Calculated properties

| Crystal | Space group | Functional | Result |
|---|---|---|---|
| YBi7O12 | P1, triclinic | r²SCAN | calculated lowest direct bandgap 2.35 eV |
| CsRbGeOSe2 | P-1, triclinic | HSE | calculated lowest direct bandgap 3.46 eV; calculated band gap including spin-orbit coupling 3.27 eV |
| KNa5V2O2S6 | P21/m, monoclinic | HSE | calculated lowest direct bandgap 2.91 eV; mass per unit volume 2.22 g/cm3; formation energy ΔE_cp relative to the most competing phases 12 meV atom⁻¹ |
| Sr3BiAs | Pmmn, orthorhombic | HSE | calculated lowest direct bandgap 1.25 eV; calculated band gap including spin-orbit coupling 0.88 eV; calculated smallest direct gap including spin–orbit coupling (SOC) 0.96 eV |